Computed values

| Formula | Functional | E − E_initial [eV] |
|---|---|---|
| Si: the Si(001) surface with 1 Ga and 3 H added, structure e6d8ba | PBEsol | -0.80 |